Simulation summary

Crystal, Symmetry, Functional, Result
ZnMn2GeO6, R3, r2SCAN+U shifted to the HSE06 gap, calculated onset above band gap 0.11 eV; onset of direct absorption at 10 per μm 2.09 eV; direct absorption at 589 nm 12 per μm; efficiency of an ideal solar cell 0.5 μm thick by direct absorption 20.8 %
chalcopyrite AgAlSe2, I-42d, r2SCAN shifted to the HSE06 gap, calculated onset above band gap 0.19 eV; onset of direct absorption at 10 per μm 3.74 eV; direct absorption at 589 nm 0.00 per μm; efficiency of an ideal solar cell 0.5 μm thick by direct absorption 12.8 %
TlBiSnS3, P2_1/m, r2SCAN shifted to the HSE06 gap+SOC, calculated onset above band gap 0.14 eV; onset of direct absorption at 10 per μm 1.63 eV; direct absorption at 589 nm 33 per μm; efficiency of an ideal solar cell 0.5 μm thick by direct absorption 26.2 %
K2MnNp2Se6, C2/m, r2SCAN+rVV10 shifted to the HSE06 gap, calculated onset above band gap 0.02 eV; direct absorption at 589 nm 6.4 per μm; efficiency of an ideal solar cell 0.5 μm thick by direct absorption 24.4 %